tetragonal GaHf₂AsTe₂ (space group No. 115) by r2SCAN+rVV10 → unit cell volume (Z = 1) 127.1 Å³, volume per atom 21.19 Å³
rhombohedral Si₃Ge₇ (space group No. 160) by GGA-PBEsol → unit cell volume (hexagonal axes) 656.7 Å³, number of atoms in the cell 30, volume per atom 21.89 Å³
tetragonal HoScO₂Br₂ (space group No. 99) by r2SCAN+rVV10 → unit cell volume (Z = 1) 113.1 Å³
cubic Nb₃W (space group No. 225) by r2SCAN+rVV10 → unit cell volume (Z = 4) 275.4 Å³
rhombohedral Ba₄Cu₃O₆(SeO₃) (space group No. 160) by r2SCAN+U → unit cell volume (hexagonal axes) 775.2 Å³, number of atoms in the cell 51, volume per atom 15.20 Å³
monoclinic YWN₃ (space group No. 12) by HSE → unit cell volume 285.8 Å³, number of atoms in the cell 20
monoclinic CsAgCrO₃ (space group No. 15) by PBE+U → unit cell volume 469.4 Å³, number of formula units Z 4
MgYNO (space group Pmc21) by HSE → unit cell volume 114.6 Å³, number of formula units Z 2
tetragonal BaCuSF (space group No. 129) by r2SCAN+D4 → unit cell volume (Z = 2) 150.2 Å³, volume per atom 18.78 Å³
monoclinic Cs₃CuSiSe₄ (space group No. 8) by r²SCAN → unit cell volume 638.1 Å³, number of atoms in the cell 18
orthorhombic TaNbBi₂ (space group No. 44) by GGA-PBE → unit cell volume (8 atoms) 186.0 Å³
orthorhombic Fe₃SiO (space group No. 63) by HSE → unit cell volume (Z = 4) 236.5 Å³, volume per atom 11.82 Å³
NaAsP2S6 (space group P1) by r2SCANh → unit cell volume 243.3 Å³, number of atoms in the cell 10
orthorhombic LaLuAl₂O₆ (space group No. 26) by r²SCAN → unit cell volume 210.0 Å³, number of formula units Z 2
monoclinic Na₆BiSbO₈ (space group No. 3) by MACE-MPA-0 (machine-learned potential) → unit cell volume (Z = 1) 211.2 Å³
cubic CoGe (space group No. 216) by LDA → unit cell volume (8 atoms) 136.3 Å³, volume per atom 17.04 Å³